1. Ba2BiO3I (space group P21/m): HSE06 calculated smallest direct band-gap energy E_g,dir 4.48 eV